Calculated properties

r²SCAN predicts that MgB in R-3m has an energy above hull of 11 meV/atom, a cohesive energy of 4.08 eV/atom, a states at Fermi level of 0.22 per eV per atom, an unenhanced Sommerfeld coefficient of 1.06 mJ/(mol K²) and a density of 2.31 g/cm³.

PBEsol, harmonic gives Ce4LiS5 in No. 87 (element: Li) (remark: relaxed again to a volume 9% smaller than its try's) a ratio of the lowest phonon gap's upper edge to its lower (1 if there is no gap) by PBEsol of 1.13, a zero-point energy by PBEsol of 34.4 meV per atom, a vibrational entropy at 298 K by PBEsol of 315 J/(mol K), a mean frequency of Li's vibrations by PBEsol of 166 cm⁻¹, a mean force constant of Li by PBEsol of 12 N/m and a root-mean-square displacement of Li along one axis at 0 K by PBEsol of 0.1229 Å.

r²SCAN predicts that Zn-doped Pt2Al3 (Zn on 1/12 Al sites) has a volume change on forming from the elements of 2.27 %, a heat of formation of -1.04 eV/atom and an energy above competing phases of 0.00018 eV/atom.

r²SCAN predicts that TaMoPt2 in I4/mmm has an energy above hull of 77 meV/atom, a cohesive energy of 6.77 eV/atom, a states at Fermi level of 0.68 per eV per atom, an unenhanced Sommerfeld coefficient of 6.40 mJ/(mol K²), a density of 17.72 g/cm³ and a formation energy with spin-orbit coupling of -0.534 eV/atom.

r2SCAN, harmonic gives Ni7PdSi8 in P-1 a vibrational entropy at 298 K by r2SCAN of 378 J/(mol K), a highest phonon at Γ without the LO shift by r2SCAN of 419 cm⁻¹, a most imaginary phonon (negative, or 0 if there is none) by r2SCAN of 0 cm⁻¹, a lowest optical phonon at Γ (negative if imaginary) by r2SCAN of 109 cm⁻¹, a mean phonon frequency by r2SCAN of 254 cm⁻¹ and a zero-point energy by r2SCAN of 47.2 meV per atom.

r²SCAN gives amorphous W78Ti22 (remark: a learned potential made the glass; some cells are partly ordered) a vibrational entropy at 300 K of 4.32 k_B per atom and a zero-point energy of 28.7 meV/atom.

r²SCAN gives Zn4V3 in No. 11 a cohesive energy of 2.88 eV/atom, a states at Fermi level of 0.42 per eV per atom, an unenhanced Sommerfeld coefficient of 6.93 mJ/(mol K²) and a density of 7.08 g/cm³.

r²SCAN predicts that Ag6SrSb2 in No. 123 has an energy above hull of 57 meV/atom, a cohesive energy of 2.91 eV/atom, a states at Fermi level of 0.30 per eV per atom, an unenhanced Sommerfeld coefficient of 6.39 mJ/(mol K²), a density of 7.99 g/cm³ and a formation energy with spin-orbit coupling of -0.236 eV/atom.

r²SCAN predicts that InBa2O3Br in No. 129 has a vibrational entropy (50 K) of 30.1 J/(mol K), a vibrational entropy (100 K) of 84.7 J/(mol K), a vibrational entropy (200 K) of 170.8 J/(mol K), a vibrational entropy (298 K) of 230.3 J/(mol K), a vibrational entropy (600 K) of 345.1 J/(mol K) and a vibrational entropy (1000 K) of 432.6 J/(mol K).

r²SCAN gives Ba3YBi2O9 in P-3m1 an energy above hull of 31 meV/atom, a cohesive energy of 5.11 eV/atom, a states at Fermi level of 0.13 per eV per atom, an unenhanced Sommerfeld coefficient of 4.7 mJ/(mol K²), a density of 7.25 g/cm³ and a formation energy with spin-orbit coupling of -2.354 eV/atom.

r²SCAN gives iron distannide (FeSn2) in No. 225 an energy above hull of 206 meV/atom, a cohesive energy of 3.52 eV/atom, a states at Fermi level of 0.50 per eV per atom, an unenhanced Sommerfeld coefficient of 3.54 mJ/(mol K²), a density of 7.45 g/cm³ and a formation energy with spin-orbit coupling of 0.208 eV/atom.

r²SCAN predicts that Al4PtPdSr2 in No. 38 has an energy above hull of 3 meV/atom, a cohesive energy of 4.24 eV/atom, a states at Fermi level of 0.44 per eV per atom, an unenhanced Sommerfeld coefficient of 8.32 mJ/(mol K²), a density of 5.41 g/cm³ and a formation energy with spin-orbit coupling of -0.770 eV/atom.